compound, symmetry, case, functional, remark, result
a-HfO2, -, "C substituting for O, mean over sites", HSE, this method failed its lab check; a learned potential made the glass, charge-state transition level (−/2−) referenced to the VBM 3.21 eV; charge-state transition level (−/2−) under the CBM 2.41 eV; charge-state transition level (2+/0) referenced to the VBM 3.01 eV; charge-state transition level (2+/0) under the CBM 2.61 eV; charge-state transition level (0/2−) referenced to the VBM 3.33 eV; charge-state transition level (0/2−) under the CBM 2.29 eV
Li2Ti2CoRhSn2, P-4m2, -, r²SCAN, -, conduction-band density-of-states effective mass 3.8 m0; effective conduction band density of states (300 K) 1.8e+20 cm^-3; energy of the next conduction band above the lowest one 0.22 eV; hole effective mass m_p* 1.7 m0; density-of-states mass m_d* for holes 3.0 m0; effective DOS N_v (T = 300 K) 1.3e+20 cm^-3